Simulation summary

Within r2SCAN+D3(BJ)+SOC, ZrSnS2Te2 (space group P3m1) is found to have a formation energy of -0.9 eV/atom.
Within r²SCAN, SrLa4ON4 (space group I4/m) is found to have a formation energy of -1.8 eV/atom.
Cs2VSeS2 (space group C2/m) was studied in r2SCAN+rVV10, where its m_h* (∥ b) equals 2.0 mₑ and its effective hole mass along a direction tilted 2° from the c axis equals 26 mₑ.
Tl2NpO2Cl4 (space group C2/m) was studied in r2SCAN+U, where its average net Bader charge per Tl atom equals 0.81 e, its average net Bader charge per Np atom equals 2.72 e, its average net Bader charge per O atom equals -0.86 e and its average net Bader charge per Cl atom equals -0.65 e.
Sc2SiGeTe6 (space group R3) was studied in r2SCAN+D3(BJ), where its lowest ω_opt(Γ) (< 0 if imaginary) equals 61.02 cm-1.
C8H32N4O16P4 (space group I-4) (under 4 GPa pressure) was studied in PBEsol+D3, where its hole effective mass m_h* harmonically averaged over directions equals 5.491 mₑ.
Within HSE, the (1 0 -1) face of KYGeS4 (space group P2_1) (Y-terminated, with S beneath, from the bulk band edges) is found to have a surface IP of 5.9 eV.
Within r2SCAN+rVV10, WSe2 (tungsten diselenide) (space group P-6m2) (300 K) is found to have a median mean free path of heat-carrying phonons of 160 nm, a κ-weighted median phonon speed of 2.6 km s⁻¹ and a median phonon scattering time for heat-carrying modes of 51 ps.
Within r²SCAN, La3Cu3Ga (space group Cmcm) is found to have an atomic volume of 23 A^3/atom.
BaV8O21 (space group P-1) was studied in r²SCAN, where its m_e*[100] equals 0.63 mₑ and its effective electron mass along b* equals 5.1 mₑ.
Within rev-vdW-DF2, the (1 0 1) face of Ba4AgIn (space group P4/mmm) (7.9 Å thick film) (remark: doubtful: it includes the strain energy of another functional's geometry) is found to have a surface energy σ of 0.4 J/m^2.
Sr2LaRh9 (space group R-3m) was studied in r²SCAN, where its density of states at the Fermi level equals 0.86 per eV per atom.
BaSr2Pb3S6 (space group C2/m) was studied in HSE, where its theoretical lowest direct bandgap equals 2.486 eV.
Within GGA-PBEsol, YAgZn2 (space group Fm-3m) is found to have a D(E) averaged from about 0.2 eV below to about 0.2 eV above E_F of 0.354 states/eV per atom, a mean carrier speed at the Fermi energy of 6.337 10⁵ m/s, a G_VRH of 31.71 GPa, an E_VRH of 84.86 GPa, an orientationally averaged unscreened plasma frequency of 4.699 eV and a product of resistivity and electron mean free path, averaged over directions of 15.09 10⁻¹⁶ Ω m².
LaAlIrO6 (space group P-31c) (at 600 K) was studied in r²SCAN, where its frequency at which the normalised accumulated lattice thermal conductivity reaches 50% equals 63 cm-1 and its frequency at which the normalised accumulated lattice thermal conductivity reaches 90% equals 205 cm-1.
InSbSe (space group P2_1/m) was studied in r2SCAN+rVV10, where its shear modulus equals 19 GPa and its elastic modulus (E) equals 46 GPa.
La2HfRh3As4 (space group P-4m2) was studied in r²SCAN, where its 5d orbital population per La atom (occupied states) equals 2.1, its occupied La 5d band centre relative to E_F equals -2.86 eV, its 4f orbital population per La atom (occupied states) equals 0.2, its occupied La 4f band centre relative to E_F equals -1.84 eV, its 5d orbital population per Hf atom (occupied states) equals 3.0 and its occupied Hf 5d band centre relative to E_F equals -2.64 eV.
Within r2SCAN+rVV10, Al4SnTe7 (space group Pmn21) is found to have a 5p orbital population per Te atom (occupied states) of 4.4 and a barycentre of the filled part of the Te 5p band referenced to the valence band edge E_v of -2.35 eV.
The (10-11) surface of Ta6Fe7 (space group R-3m) (4.1 Å film) was studied in r²SCAN, where its average nearest-neighbor distance equals 2.537 Å, its film thickness (nucleus to nucleus) equals 3.369 Å and its shortest nearest-neighbor distance equals 2.400 Å.
Within r²SCAN, Mg2GeSiN4 (space group Pmn2_1) (600 K) is found to have a median mean free path of heat-carrying phonons of 92 nm, a κ-weighted median phonon speed of 4.8 km s⁻¹ and a median phonon scattering time for heat-carrying modes of 17 ps.
ZrMo2Al4 (space group I4/mmm) was studied in r²SCAN, where its V_zz at the Zr nucleus equals 1.78 ×10²¹ V/m², its η_Q(Zr) equals 0.00, its modulus of the zirconium nuclear quadrupole coupling e²Qq/h equals 7.56 MHz, its highest-frequency Zr NQR line equals 2.27 MHz, its V_zz at the Mo nucleus equals -11.0 ×10²¹ V/m² and its η_Q(Mo) equals 0.00.
Within r2SCAN+rVV10, CoSI (space group C2/m) is found to have an energy above hull (E_hull) of 113 meV atom⁻¹, a crystal binding energy relative to isolated atoms of 3.45 eV/atom, a mass density of 5.54 g/cm^3 and an energy of formation including the spin-orbit interaction of -0.272 eV/atom.
Within r2SCAN+rVV10, NaBiMgBr6 (space group P-31c) is found to have a d_NN(Mg–Br) of 2.68 Å, a d_NN(Bi–Br) of 2.86 Å and a d_NN(Na–Br) of 2.96 Å.
Within r²SCAN, cubic perovskite lanthanum gallate is found to have a VB1–VB2 splitting of 0.00 eV.
Within r2SCAN+rVV10 with HSE06 band edges, Fm-3m TbTe(100) on P-4m2 Ga2AsP(100) [zincblende (110)] (remark: this method failed a lab check: a barrier's change between two metals on one substrate; 4f levels left out) is found to have an n-type Schottky barrier height of 0.92 eV and a p-type Schottky barrier height of 0.84 eV.
Within r²SCAN, Ni4CuAl2 (space group P21/m) is found to have a d_NN(Ni–Al) of 2.46 Å, a d_NN(Ni–Cu) of 2.47 Å and a minimum Ni–Ni interatomic distance of 2.48 Å.
Within r2SCAN+U+rVV10, MgV2I6 (space group C2/m) is found to have a magnetic moment per atom of 0.0 Bohr magnetons per atom.
Fr2GeB4O9 (space group C2) was studied in r2SCAN shifted to the HSE06 gap, where its lowest photon energy with direct absorption coefficient α_dir ≥ 1 μm⁻¹ equals 6.72 eV, its theoretical absorption onset relative to the band gap equals 0.91 eV, its lowest photon energy with direct absorption coefficient α_dir ≥ 10 μm⁻¹ equals 7.73 eV, its α_direct at λ = 589 nm equals 0.00 per μm and its η_max of an ideal 0.5 μm thick solar cell (direct transitions only) equals 0.0 %.
Ti3MoIr2 (space group P4/mmm) was studied in r²SCAN, where its theoretical band gap in the presence of spin-orbit coupling equals 0.00 eV.
Within r²SCAN, Sc3Ir4In (space group R-3m) is found to have an elastic stiffness constant C11 of 317 GPa, an elastic stiffness constant C12 of 126 GPa, an elastic stiffness constant C13 of 118 GPa, an elastic stiffness constant C33 of 320 GPa, an elastic stiffness constant C44 of 89.0 GPa and an elastic stiffness constant C14 of -10.9 GPa.
Within r²SCAN, LaAlSn2 (space group P4/mmm) is found to have a K_0 of 61 GPa.
CaPd4P3 (space group P4/mmm) was studied in r²SCAN, where its wavelength of the dip in reflectivity equals 490 nm and its reflectance R(λ_dip) equals 28 %.